compound & expt. & method & remark & result \\
\hline
orthorhombic CaTi₂O₄ (001)/cubic CdTe (100) & - & r2SCAN+rVV10 with HSE06 band edges & this method failed a lab check: a barrier's change between two metals on one substrate & electron barrier -0.15 eV; hole barrier 1.44 eV \\
Ca-ended orthorhombic perovskite-type CaSnO₃ (010)–Pt (111) interface & - & r2SCAN+rVV10 with HSE06 band edges & - & electron barrier 1.28 eV \\
cubic Co₂MnSi (110)/orthorhombic antiperovskite Sr₃SiO (100) & - & r2SCAN+rVV10 with HSE06 band edges & this method failed a lab check: a barrier's change between two metals on one substrate & electron barrier 0.82 eV; hole barrier -0.14 eV \\
cubic TiC (100)/zircon-type ZrSiO₄ (110) & - & r2SCAN+rVV10 with HSE06 band edges & this method failed a lab check: a barrier's change between two metals on one substrate & electron barrier 2.08 eV; hole barrier 4.41 eV \\
RhGe–InAlP₂ (001) interface & - & r2SCAN with HSE06 band edges & this method failed a lab check: a barrier's change between two contacts on one III–V crystal; this method failed a lab check: a barrier's change between two nitrides or other such compounds on Si or Ge & electron barrier 1.18 eV; hole barrier 1.05 eV \\
cubic NbC (100)/olivine-type BeAl₂O₄ (100), coincidence cell 2 & - & r2SCAN+rVV10 with HSE06 band edges & this method failed a lab check: a barrier's change between two metals on one substrate & electron barrier 4.97 eV; hole barrier 3.43 eV \\
ErS–3C-SiC (110) interface & - & r2SCAN with HSE06 band edges & this method failed its lab check; 4f levels left out & electron barrier 0.66 eV; hole barrier 1.56 eV \\
ZrO₂ (101) (tetragonal zirconia type)–Au (111) interface & Au on ZrO2: Schottky barrier for electrons = 3.5 eV (ALD film on (100) Si, internal photoemission) & r2SCAN+rVV10 with HSE06 band edges & - & electron barrier 2.36 eV \\